{"compound": "Fe2PdO5", "space_group": "C2/c", "system": "at 600 K", "method": "r2SCAN+U", "lattice thermal conductivity along the a axis [W/m-K]": 4.6, "LTC along the b-axis [W/m-K]": 5.0, "lattice thermal conductivity along the c axis [W/m-K]": 5.3}